r²SCAN predicts that Hf6VAs2 in P-62m, hexagonal has a second-order elastic constant C11 of 198 GPa, a second-order elastic constant C12 of 126 GPa, a second-order elastic constant C13 of 99.5 GPa, a second-order elastic constant C33 of 168 GPa and a second-order elastic constant C44 of 94.6 GPa.
r2SCAN+rVV10 predicts that Fr2ZrS3 in Cmcm, orthorhombic has an electron effective mass along the c axis of 0.33 m0, an electron effective mass along a of 5.6 m0 and a me* along b of 10 m0.
r²SCAN predicts that K2IrF6 in P-3m1 has an electric field gradient Vzz at K of -0.22 ×10²¹ V/m², an asymmetry parameter of the electric field gradient at K of 0.00, a magnitude of e²qQ/h at the K site of 0.327 MHz, a highest K NQR frequency of 0.164 MHz, an electric field gradient Vzz at F of 16.6 ×10²¹ V/m² and an asymmetry parameter of the electric field gradient at F of 0.19.
HSE12 gives NaPtPS4 in I4/mcm, tetragonal a cell volume per atom of 24.3 A^3/atom.
r²SCAN gives Ta6AlSn in Pm-3, cubic a ΔEf of -0.11 eV/atom.
GGA-PBEsol predicts that CdNbAu2 in P4/mmm, tetragonal has a bulk modulus of 148 GPa.
r²SCAN predicts that LiBaAgSnS4 in I-4, tetragonal has a G-modulus of 18 GPa and a Young's modulus of 47 GPa.
GGA-PBEsol gives Fe5Ni7 in Cmmm a lowest ω_opt(Γ) (< 0 if imaginary) of 98.58 cm^-1.
r²SCAN gives D019 WIr3 in P6_3/mmc, hexagonal a net magnetization of 0.00 Bohr magnetons per atom.
r²SCAN predicts that SrCu12 in I4/mmm, tetragonal has an electric field gradient Vzz at Sr of 0.81 ×10²¹ V/m², an asymmetry parameter of the electric field gradient at Sr of 0.00, a magnitude of e²qQ/h at the Sr site of 6.00 MHz and a highest Sr NQR frequency of 1.00 MHz.
r2SCAN+U predicts that MgMnO3 ilmenite has a net magnetization of 0.60 Bohr magnetons per atom.
r²SCAN predicts that TiSi2C3 in I-4m2, tetragonal (uniaxially strained by +0.75% along [001]) has a cell volume per atom of 11.3 A^3/atom.